Computed values

AgCsF6In [Imma] by HSE => largest magnitude of the magnetisation integrated over one Ag-centred atomic sphere 0.61 μB